First-principles data

compound  symmetry  method  remark  result
Ir2PtNiSi4  Pm  PET-OMat-S (machine-learned potential)  -  volume of the conventional unit cell 113.6 Å³; number of atoms in the cell 8
CdFe₃O₄  No. 69  DFT (PBE)  not the ground state  volume of the conventional unit cell 399.1 Å³; number of formula units Z 4; volume per atom 12.47 Å³
MgBeF₄  No. 141  PBE0  -  volume of the conventional unit cell 233.0 Å³; number of atoms in the cell 24; volume per atom 9.710 Å³
Ga2AlP3  P3m1  GFN1-xTB (tight binding)  -  volume of the conventional unit cell (Z = 1) 132.7 Å³; volume per atom 22.12 Å³
KMg3Pd(AsO4)3  C2/c  r2SCAN meta-GGA  -  volume of the conventional unit cell (80 atoms) 976.8 Å³; volume per atom 12.21 Å³
Sc₂O  No. 227  DFT (PBEsol)  -  volume of the conventional unit cell (48 atoms) 724.8 Å³
Sr₂MnWO₆  No. 14  HSE06 hybrid DFT  not the ground state  volume of the conventional unit cell 258.3 Å³; number of atoms in the cell 20; volume per atom 12.91 Å³
Y₅Ni₆  No. 65  r2SCAN meta-GGA  -  volume of the conventional unit cell 424.8 Å³; number of atoms in the cell 22; volume per atom 19.31 Å³
AcCdIn₂  No. 62  r2SCAN meta-GGA  -  volume of the conventional unit cell (16 atoms) 471.8 Å³; volume per atom 29.49 Å³
LaTiVO₆  No. 2  r2SCAN+rVV10  -  volume of the conventional unit cell 1002 Å³; number of atoms in the cell 72
ordered CdSe₀.₅S₀.₅  No. 115  SCAN  -  volume of the conventional unit cell (4 atoms) 107.5 Å³
TaMoAs₂  No. 44  r2SCAN meta-GGA  -  volume of the conventional unit cell (Z = 2) 134.3 Å³
SnGe2Si  I-42d  HSE06 hybrid DFT  -  volume of the conventional unit cell (16 atoms) 394.7 Å³; volume per atom 24.67 Å³
Mg₂Co₂Si₃  No. 12  DFT (PBEsol)  -  volume of the conventional unit cell (Z = 2) 191.6 Å³; volume per atom 13.69 Å³
Be2Sn2P3As  C2  HSE06 hybrid DFT  -  volume of the conventional unit cell (16 atoms) 323.7 Å³
cubic Laves phase ZrV₂  -  DFT (PBEsol)  -  volume of the conventional unit cell (Z = 8) 383.3 Å³
B₄P₃As  No. 156  DFT (PBEsol)  -  volume of the conventional unit cell (Z = 1) 96.47 Å³
Ag₂CrO₄ (disilver chromate)  No. 121  r2SCAN meta-GGA  -  volume of the conventional unit cell (Z = 2) 239.8 Å³; volume per atom 17.13 Å³
Y₂RuO₇  No. 4  r2SCAN+rVV10  -  volume of the conventional unit cell (Z = 8) 1121 Å³
Be₂BPN₄  No. 31  HSE06 hybrid DFT  -  volume of the conventional unit cell 114.4 Å³; number of atoms in the cell 16
ordered BaZr₀.₅Ti₀.₅S₃  No. 14  r2SCAN+rVV10  -  volume of the conventional unit cell (40 atoms) 936.0 Å³; volume per atom 23.40 Å³
Ru2Ni2GeSi  P4mm  rev-vdW-DF2  -  volume of the conventional unit cell (6 atoms) 76.42 Å³
La₃IrSi₃  No. 12  r2SCAN meta-GGA  -  volume of the conventional unit cell (28 atoms) 667.2 Å³
Si3C5  I-42m  r2SCAN meta-GGA  -  volume of the conventional unit cell 145.6 Å³; number of atoms in the cell 16; volume per atom 9.100 Å³